Simulation summary

Cu2CdSnSe3S in Cm / PBEsol / cell volume V: 370.0 Å³ / number of formula units Z: 2
Cd3ZnSe4 in R3m / Stillinger-Weber (force field) / cell volume V (hexagonal axes, 24 atoms): 631.7 Å³
Li3In2AlSn3 in P3m1 / r²SCAN / cell volume V: 217.0 Å³ / number of formula units Z: 1
Cr2NiIn in R-3m / r²SCAN / cell volume V (hexagonal axes, 120 atoms): 1759 Å³
CV2 in P-3m1 / PBE / cell volume V (Z = 1): 32.97 Å³
In3GaP3Sb in Amm2 / LDA / cell volume V: 407.6 Å³ / number of formula units Z: 2 / volume per atom: 25.48 Å³
Pt2Ni5Al7 in P2/m / PBEsol / cell volume V: 174.9 Å³ / number of formula units Z: 1
NbCu4 in I4/m / AM05 / cell volume V: 127.0 Å³ / number of atoms in the cell: 10
vaterite-type thulium orthoborate in C2/c / r²SCAN / cell volume V: 625.2 Å³ / number of formula units Z: 12
NiGeO3 in R32 / PBEsol / cell volume V (hexagonal axes): 284.6 Å³ / number of formula units Z: 6
CuSn2 in Pnnm / AM05 / cell volume V (Z = 2): 130.0 Å³
Ga4TeSe2S in P3m1 / PET-MAD-S 1.6+D3(BJ) (machine-learned potential) / cell volume V: 199.6 Å³ / number of atoms in the cell: 8 / volume per atom: 24.95 Å³
Ge2Si in P3m1 / LDA / cell volume V (12 atoms): 251.8 Å³
Ga2AlP3 in I-4m2 / LDA / cell volume V (12 atoms): 237.8 Å³
CrIr3Ru2 in Amm2 / MACE-MPA-0 (machine-learned potential) / cell volume V: 166.4 Å³ / number of formula units Z: 2 / volume per atom: 13.86 Å³
Ba2MgZn3Bi4 in C222 / r2SCAN+rVV10 / cell volume V (20 atoms): 590.6 Å³ / volume per atom: 29.53 Å³